Simulation summary

crystal	space group	functional	result	lab value
Rb3HfBiS2	Imm2	r2SCAN+rVV10	density 4.51 g cm⁻³; cohesive energy per atom 3.73 eV atom⁻¹	-
HgBr2	R-3m	r2SCAN+D3(BJ)	density 6.685 g cm⁻³; avg. NN distance rNN 2.831 angstrom; cell parameter a 4.057 angstrom; length of lattice vector c 18.84 angstrom; avg. NN distance at the Hg site (6 neighbors) 2.831 angstrom	HgBr2 (rhombic, Cmc21): density 6.109 g/cm³ (298 K)
GdBiHfO2	I4mm	r2SCAN meta-GGA	density 10.69 g cm⁻³; energy relative to competing phases 129 meV/atom; cohesive energy per atom 6.26 eV atom⁻¹; N(EF) 0.24 per eV per atom	-
Mg2CdSb2	P-3m1	r2SCAN+rVV10	density 5.06 g cm⁻³; energy relative to competing phases 66 meV/atom; cohesive energy per atom 2.39 eV atom⁻¹; N(EF) 0.06 per eV per atom	-
KZr3Te6	R-3	r2SCAN meta-GGA	density 4.75 g cm⁻³; energy relative to competing phases -12 meV/atom; cohesive energy per atom 4.31 eV atom⁻¹; N(EF) 0.40 per eV per atom	-
Cs2Te	Pbcm	r2SCAN meta-GGA	density 3.77 g cm⁻³; energy relative to competing phases 37 meV/atom; cohesive energy per atom 2.42 eV atom⁻¹	Cs2Te (Pnma): density 4.3 g/cm³ (pycnometric)
LiMoSe2	P-1	r2SCAN meta-GGA	density 6.11 g cm⁻³; cohesive energy per atom 3.97 eV atom⁻¹	-
Ba2EuAsO6	Fm-3m	r2SCAN meta-GGA	density 7.01 g cm⁻³; energy relative to competing phases 68 meV/atom; cohesive energy per atom 5.26 eV atom⁻¹	-